Sr2YCu2FeO7 in Ima2 / r2SCAN+U / total magnetic moment per atom 0.00 μB/atom
W5Si3-type V5Si3 / vdW-DF3-opt2 / ΔH_f -0.57 eV/atom; vs measured: formation enthalpy = -400 kJ/mol, or -0.52 eV/atom (298 K)
K3B12H12I in R-3m / r²SCAN / closest B–H contact distance 1.20 angstrom / closest K–H contact distance 2.94 angstrom / closest H–I contact distance 3.32 angstrom
alpha-Zn2V2O7 in C2/c, +3% biaxial strain in the (001) plane, other dimensions held / PBEsol / min. optical phonon freq. at Γ (imag. as negative) 80.54 cm⁻¹ / mean clamped-ion dielectric constant 4.290 / zero-frequency electronic refractive index (directional average) 2.071
altaite (PbTe), valence-band holes / HSE06 + spin-orbit coupling / Seebeck coefficient α for a doping density of 1e+18/cm³ at 300 K 293 μV K⁻¹ / Seebeck coefficient α for a doping density of 1e+19/cm³ at 300 K 147 μV K⁻¹ / Seebeck coefficient α for a doping density of 1e+20/cm³ at 300 K 133 μV K⁻¹ / Seebeck coefficient α for a doping density of 1e+21/cm³ at 300 K 49 μV K⁻¹
MgSrCs2F6 in P4/mmm / r²SCAN / ΔE(VB1–VB2) 0.00 eV
Ir2MoTi3 in P-3m1, (02-21) surface plane / r²SCAN / work function 3.92 eV
Ca(H2PO4)2·H2O in P-1 / r2SCAN+rVV10 and r2SCAN / electron Fröhlich coupling constant 2.92 / conduction-band polaron binding energy 212 meV / polaron effective mass m*_p (electron) 1.1 mₑ / hole–LO-phonon Fröhlich coupling α_h 11.7 / average LO phonon energy 70 meV